DFT results

crystal & symmetry & system & functional & remark & result \\
\hline
orthorhombic Sr₂InAlO₅ & Cmc2₁ & calculated at 300 K & DFT-r2SCAN & - & lattice thermal conductivity along the a axis within a single 100 nm grain 6.4 W/m-K; lattice thermal conductivity κL of an individual 100 nm crystallite along the b axis 1.7 W/m-K; c-axis κph within one 100 nm crystallite 2.3 W/m-K \\
triclinic Ba₂V₂O₇ & P-1 & calculated at 300 K & DFT-r2SCAN & - & lattice thermal conductivity along the a axis within a single 100 nm grain 0.95 W/m-K; lattice thermal conductivity κL of an individual 100 nm crystallite along the b axis 0.93 W/m-K; c-axis κph within one 100 nm crystallite 1.1 W/m-K \\
trigonal Ba₂SrSi₆O₁₂N₂ & P-3 & calculated at 600 K & DFT-r2SCAN & - & lattice thermal conductivity along the a axis within a single 100 nm grain 2.1 W/m-K; lattice thermal conductivity κL of an individual 100 nm crystallite along the b axis 2.1 W/m-K; c-axis κph within one 100 nm crystallite 0.98 W/m-K \\
Ba2MoO3F4 & Cc & at 300 K & DFT-r2SCAN & - & lattice thermal conductivity along the a axis within a single 100 nm grain 1.1 W/m-K; lattice thermal conductivity κL of an individual 100 nm crystallite along the b axis 0.87 W/m-K; c-axis κph within one 100 nm crystallite 1.5 W/m-K \\
KFeSe2 & C2/c & at 300 K & r²SCAN+rVV10 & - & lattice thermal conductivity along the a axis within a single 100 nm grain 0.82 W/m-K; lattice thermal conductivity κL of an individual 100 nm crystallite along the b axis 0.51 W/m-K; c-axis κph within one 100 nm crystallite 2.0 W/m-K \\
BaP2 & P21/c & at 300 K & r²SCAN+rVV10 & - & lattice thermal conductivity along the a axis within a single 100 nm grain 0.72 W/m-K; lattice thermal conductivity κL of an individual 100 nm crystallite along the b axis 0.66 W/m-K; c-axis κph within one 100 nm crystallite 0.71 W/m-K \\
alpha-IrSn₄ & - & calculated at 300 K & DFT-r2SCAN & metallic, and in good metals electrons carry most of the heat; the lattice part leaves out scattering by electrons, so may be too high & lattice thermal conductivity along the a axis within a single 100 nm grain 1.6 W/m-K; lattice thermal conductivity κL of an individual 100 nm crystallite along the b axis 1.6 W/m-K; c-axis κph within one 100 nm crystallite 1.9 W/m-K \\
monoclinic KYP₄O₁₂ & C2/c & calculated at 300 K & DFT-r2SCAN & - & lattice thermal conductivity along the a axis within a single 100 nm grain 1.3 W/m-K; lattice thermal conductivity κL of an individual 100 nm crystallite along the b axis 1.2 W/m-K; c-axis κph within one 100 nm crystallite 1.2 W/m-K \\
defect chalcopyrite CdGa₂Se₄ & - & calculated at 600 K & r²SCAN+rVV10 & - & lattice thermal conductivity along the a axis within a single 100 nm grain 1.4 W/m-K; lattice thermal conductivity κL of an individual 100 nm crystallite along the b axis 1.4 W/m-K; c-axis κph within one 100 nm crystallite 1.6 W/m-K \\
monoclinic CdP₄ & P2₁/c & calculated at 300 K & DFT-r2SCAN & - & lattice thermal conductivity along the a axis within a single 100 nm grain 0.71 W/m-K; lattice thermal conductivity κL of an individual 100 nm crystallite along the b axis 1.4 W/m-K; c-axis κph within one 100 nm crystallite 1.2 W/m-K \\
orthorhombic Rb₂Th₂S₅ & Cmce & calculated at 600 K & r²SCAN+rVV10 & - & lattice thermal conductivity along the a axis within a single 100 nm grain 0.44 W/m-K; lattice thermal conductivity κL of an individual 100 nm crystallite along the b axis 0.94 W/m-K; c-axis κph within one 100 nm crystallite 1.0 W/m-K \\
orthorhombic La₃ScS₆ & Pnnm & calculated at 300 K & DFT-r2SCAN & - & lattice thermal conductivity along the a axis within a single 100 nm grain 1.0 W/m-K; lattice thermal conductivity κL of an individual 100 nm crystallite along the b axis 1.0 W/m-K; c-axis κph within one 100 nm crystallite 2.6 W/m-K \\
ScMoO4 & Pbcn & at 300 K & r²SCAN+U & - & lattice thermal conductivity along the a axis within a single 100 nm grain 4.4 W/m-K; lattice thermal conductivity κL of an individual 100 nm crystallite along the b axis 5.2 W/m-K; c-axis κph within one 100 nm crystallite 4.7 W/m-K \\
trigonal LaF₃ & - & calculated at 300 K & DFT-r2SCAN & - & lattice thermal conductivity along the a axis within a single 100 nm grain 1.3 W/m-K; lattice thermal conductivity κL of an individual 100 nm crystallite along the b axis 1.3 W/m-K; c-axis κph within one 100 nm crystallite 1.4 W/m-K \\
monoclinic FeAlO(PO₄) & P2₁/c & calculated at 300 K & r²SCAN+U & - & lattice thermal conductivity along the a axis within a single 100 nm grain 3.5 W/m-K; lattice thermal conductivity κL of an individual 100 nm crystallite along the b axis 4.0 W/m-K; c-axis κph within one 100 nm crystallite 4.0 W/m-K \\
monoclinic Zn₄MnSe₅ & Cm & calculated at 300 K & DFT-r2SCAN & - & lattice thermal conductivity along the a axis within a single 100 nm grain 5.5 W/m-K; lattice thermal conductivity κL of an individual 100 nm crystallite along the b axis 6.3 W/m-K; c-axis κph within one 100 nm crystallite 5.5 W/m-K \\
orthorhombic MoPO₄ & Cmcm & calculated at 600 K & r²SCAN+U & - & lattice thermal conductivity along the a axis within a single 100 nm grain 9.2 W/m-K; lattice thermal conductivity κL of an individual 100 nm crystallite along the b axis 5.2 W/m-K; c-axis κph within one 100 nm crystallite 7.3 W/m-K \\
monoclinic Ba₂ZnSi₂O₇ & C2/c & calculated at 300 K & DFT-r2SCAN & - & lattice thermal conductivity along the a axis within a single 100 nm grain 2.6 W/m-K; lattice thermal conductivity κL of an individual 100 nm crystallite along the b axis 1.7 W/m-K; c-axis κph within one 100 nm crystallite 2.7 W/m-K \\
Cu3VSeS3 & R3m & at 300 K & DFT-r2SCAN & - & lattice thermal conductivity along the a axis within a single 100 nm grain 4.0 W/m-K; lattice thermal conductivity κL of an individual 100 nm crystallite along the b axis 4.0 W/m-K; c-axis κph within one 100 nm crystallite 4.0 W/m-K \\
orthorhombic CrUO₄ & Pbcn & calculated at 300 K & r²SCAN+U & - & lattice thermal conductivity along the a axis within a single 100 nm grain 7.9 W/m-K; lattice thermal conductivity κL of an individual 100 nm crystallite along the b axis 3.9 W/m-K; c-axis κph within one 100 nm crystallite 7.2 W/m-K \\
Na2ZrSe3 & C2/m & at 300 K & DFT-r2SCAN & - & lattice thermal conductivity along the a axis within a single 100 nm grain 1.4 W/m-K; lattice thermal conductivity κL of an individual 100 nm crystallite along the b axis 1.2 W/m-K; c-axis κph within one 100 nm crystallite 0.86 W/m-K \\
monoclinic Cs₂UO₂Br₄ & P2₁/c & calculated at 300 K & r²SCAN+rVV10 & - & lattice thermal conductivity κL of an individual 100 nm crystallite along the b axis 0.26 W/m-K; c-axis κph within one 100 nm crystallite 0.29 W/m-K \\
monoclinic LaInS₃ & P2₁/m & calculated at 300 K & r²SCAN+rVV10 & - & lattice thermal conductivity along the a axis within a single 100 nm grain 1.7 W/m-K; lattice thermal conductivity κL of an individual 100 nm crystallite along the b axis 2.4 W/m-K; c-axis κph within one 100 nm crystallite 1.2 W/m-K \\
calcioaravaipaite (Ca₂PbAlF₉) & - & calculated at 300 K & r²SCAN+rVV10 & - & lattice thermal conductivity along the a axis within a single 100 nm grain 1.4 W/m-K; lattice thermal conductivity κL of an individual 100 nm crystallite along the b axis 1.5 W/m-K; c-axis κph within one 100 nm crystallite 1.0 W/m-K \\
MgTi4(PO4)6 & R-3 & at 600 K & DFT-r2SCAN & - & lattice thermal conductivity along the a axis within a single 100 nm grain 1.9 W/m-K; lattice thermal conductivity κL of an individual 100 nm crystallite along the b axis 1.9 W/m-K; c-axis κph within one 100 nm crystallite 1.5 W/m-K \\
NbVO4 & P2/c & at 300 K & r²SCAN+U & - & lattice thermal conductivity along the a axis within a single 100 nm grain 7.0 W/m-K; lattice thermal conductivity κL of an individual 100 nm crystallite along the b axis 5.5 W/m-K; c-axis κph within one 100 nm crystallite 9.3 W/m-K \\
monoclinic K₃NpO₄(O₂) & P2₁/c & calculated at 300 K & DFT-r2SCAN & - & lattice thermal conductivity along the a axis within a single 100 nm grain 1.2 W/m-K; lattice thermal conductivity κL of an individual 100 nm crystallite along the b axis 1.3 W/m-K; c-axis κph within one 100 nm crystallite 1.0 W/m-K \\
tetragonal MgPtTeO₆ & P4₂nm & calculated at 600 K & DFT-r2SCAN & - & lattice thermal conductivity along the a axis within a single 100 nm grain 7.2 W/m-K; lattice thermal conductivity κL of an individual 100 nm crystallite along the b axis 7.2 W/m-K; c-axis κph within one 100 nm crystallite 8.2 W/m-K \\
CaMg5As4 & P-3m1 & at 600 K & DFT-r2SCAN & - & lattice thermal conductivity along the a axis within a single 100 nm grain 1.0 W/m-K; lattice thermal conductivity κL of an individual 100 nm crystallite along the b axis 1.0 W/m-K; c-axis κph within one 100 nm crystallite 0.94 W/m-K \\
orthorhombic MnAlSi & Pnma & calculated at 600 K & DFT-r2SCAN & - & lattice thermal conductivity along the a axis within a single 100 nm grain 8.7 W/m-K; lattice thermal conductivity κL of an individual 100 nm crystallite along the b axis 9.1 W/m-K; c-axis κph within one 100 nm crystallite 8.8 W/m-K \\
Gd5V2O12 & C2 & at 300 K & r²SCAN+U & - & lattice thermal conductivity along the a axis within a single 100 nm grain 4.0 W/m-K; lattice thermal conductivity κL of an individual 100 nm crystallite along the b axis 4.4 W/m-K; c-axis κph within one 100 nm crystallite 3.4 W/m-K \\
orthorhombic BaGdAgS₃ & Cmcm & calculated at 300 K & r²SCAN+rVV10 & - & lattice thermal conductivity along the a axis within a single 100 nm grain 2.3 W/m-K; lattice thermal conductivity κL of an individual 100 nm crystallite along the b axis 1.0 W/m-K; c-axis κph within one 100 nm crystallite 1.4 W/m-K \\